Simulation summary

Formula & Space group & Method & m*_DOS (electrons) [m₀] & Conduction band effective density of states Nc at 300 K [per cm³] & gap to the next-higher conduction band [eV] & Effective hole mass [m₀] & Effective hole mass for density of states calculations [m₀] & Valence-band effective DOS at 300 K [per cm³] \\
\hline
Sr2ScTaS6 (strontium scandium tantalum sulfide) & P21/c, no. 14 & r2SCAN & 1.8 & 6.3e+19 & 0.00 & 0.68 & 0.87 & 2e+19 \\